When LaY2Cd [P4/mmm] (on the lattice of LaY2In) is calculated with PBEsol, the calculated band gap is 0.00 eV.
We ran r2SCAN+U on karrooite (magnesium dititanate) and found that its calculated band gap is 3.44 eV. Measurements on it find a band gap of 3.6 eV (298 K).
When MgIn₂GeN₄ [I-4] (using the MgGa₂GeN₄ cell parameters) is calculated with HSE06, the calculated band gap is 2.86 eV.
We ran r2SCAN+rVV10 on rhombohedral zinc thioindate and found that its calculated band gap is 0.56 eV. In the lab, it shows a band gap of 2.86 eV (300 K, direct, allowed, optical).
We ran DD-RSH-CAM on wurtzite aluminium nitride [P6₃mc] and found that its calculated band gap is 6.48 eV. Experiment gives it a band gap of 6.2 eV (2H, direct).
When Rh₃ZnAl₂ [P4/mmm] is calculated with r2SCAN, the calculated band gap is 0.00 eV.
We ran PBEsol+DMFT on the (100) surface plane of tetragonal chromium monoboride (7.2 Å thick layer) and found that its calculated band gap is 0.00 eV. Experiment gives bulk CrB (orthorhombic, Bf type, Cmcm) a band gap of 0 eV (metallic, no gap).
When GaSnCl₃ [R-3] is calculated with HSE06, the calculated band gap is 3.77 eV.
We ran r2SCAN on La₃Pd₃Al₈ [C2/m] and found that its calculated band gap is 0.00 eV.
When MnRh14Cu [P4/mmm] is calculated with r2SCAN, the calculated band gap is 0.00 eV.
When magnesium hexafluorostannate (MgSnF₆) [R-3] (10 GPa) is calculated with r2SCAN, the calculated band gap is 6.42 eV.
We ran HSE06 on Ca2YVO6 [P21/c] and found that its calculated band gap is 3.21 eV.